Computed values

r²SCAN+D3(BJ) run on CdHf (P4/nmm, #129) finished: cell volume = 83.70 Å³, number of atoms in the cell = 4
GGA-PBEsol run on CuOSeY (P4/nmm, #129) finished: cell volume V = 126.7 Å³, number of atoms in the cell = 8